Ba<sub>3</sub>CaP<sub>2</sub>N<sub>6</sub> (P-3m1, No. 164)
functional: r2SCAN meta-GGA
field gradient Vzz (Ca): -1.25 ×10²¹ V/m²
field gradient's asymmetry (Ca): 0.00
quadrupole coupling size (Ca): 1.24 MHz
highest NQR line (Ca): 0.265 MHz
field gradient Vzz (P): 9.52 ×10²¹ V/m²
field gradient's asymmetry (P): 0.00

NaAcO2 (I41/amd)
functional: r2SCAN meta-GGA
field gradient Vzz (O): -3.24 ×10²¹ V/m²
field gradient's asymmetry (O): 0.78
quadrupole coupling size (O): 2.01 MHz
highest NQR line (O): 0.550 MHz

CuCr2O4 (I41/amd)
functional: r2SCAN+U
field gradient Vzz (Cu): -17.3 ×10²¹ V/m²
field gradient's asymmetry (Cu): 0.00
quadrupole coupling size (Cu): 92.0 MHz
highest NQR line (Cu): 46.0 MHz
field gradient Vzz (Cr): -1.42 ×10²¹ V/m²
field gradient's asymmetry (Cr): 0.45

Zr2NbSi2 (P4/mbm)
functional: r2SCAN meta-GGA
field gradient Vzz (Zr): -2.78 ×10²¹ V/m²
field gradient's asymmetry (Zr): 0.82
quadrupole coupling size (Zr): 11.8 MHz
highest NQR line (Zr): 3.23 MHz
field gradient Vzz (Nb): 2.89 ×10²¹ V/m²
field gradient's asymmetry (Nb): 0.00

WMoTe2S2 (P-6m2)
functional: r2SCAN+rVV10
field gradient Vzz (Te): -19.6 ×10²¹ V/m²
field gradient's asymmetry (Te): 0.00
field gradient Vzz (S): -6.01 ×10²¹ V/m²
field gradient's asymmetry (S): 0.00
quadrupole coupling size (S): 10.1 MHz
highest NQR line (S): 5.04 MHz

Sb2TeS2 (R-3m)
functional: r2SCAN+rVV10
field gradient Vzz (S): -5.56 ×10²¹ V/m²
field gradient's asymmetry (S): 0.00
quadrupole coupling size (S): 9.32 MHz
highest NQR line (S): 4.66 MHz

Y-Cu-Ga compound Y<sub>2</sub>CuGa (P4/mmm, No. 123)
functional: r2SCAN meta-GGA
field gradient Vzz (Y): 0.86 ×10²¹ V/m²
field gradient's asymmetry (Y): 0.08
field gradient Vzz (Cu): -0.38 ×10²¹ V/m²
field gradient's asymmetry (Cu): 0.00
quadrupole coupling size (Cu): 2.05 MHz
highest NQR line (Cu): 1.02 MHz

CaYPd4In2 (P-6m2)
functional: r2SCAN meta-GGA
field gradient Vzz (In): 17.5 ×10²¹ V/m²
field gradient's asymmetry (In): 0.00
quadrupole coupling size (In): 326 MHz
highest NQR line (In): 54.3 MHz

Sc-Pd-Au compound Sc<sub>2</sub>Pd<sub>3</sub>Au<sub>3</sub> (R32, No. 155)
functional: r2SCAN meta-GGA
field gradient Vzz (Sc): 2.15 ×10²¹ V/m²
field gradient's asymmetry (Sc): 0.00
quadrupole coupling size (Sc): 11.4 MHz
highest NQR line (Sc): 2.45 MHz
field gradient Vzz (Pd): -9.15 ×10²¹ V/m²
field gradient's asymmetry (Pd): 0.01

Ba-Au-Sn compound Ba<sub>12</sub>Au<sub>6</sub>Sn (Im-3, No. 204)
functional: r2SCAN meta-GGA
field gradient Vzz (Ba): 5.10 ×10²¹ V/m²
quadrupole coupling size (Ba): 29.1 MHz
highest NQR line (Ba): 16.1 MHz

Ta-V-Mo compound Ta<sub>3</sub>V<sub>8</sub>Mo (P3m1, No. 156)
functional: r2SCAN meta-GGA
field gradient Vzz (Mo): 1.05 ×10²¹ V/m²
field gradient's asymmetry (Mo): 0.00
quadrupole coupling size (Mo): 0.559 MHz
highest NQR line (Mo): 0.168 MHz

SrPdGe<sub>2</sub>Si (I4mm, No. 107)
functional: r2SCAN meta-GGA
field gradient Vzz (Si): -3.04 ×10²¹ V/m²
field gradient's asymmetry (Si): 0.00